| formula | symmetry | theory | total magnetic moment [μB/formula unit] |
|---|---|---|---|
| Y2MoFe3 | R-3m | r²SCAN | 0.00 |
| kermesite (Sb₂OS₂) | - | r²SCAN+rVV10 | 0.00 |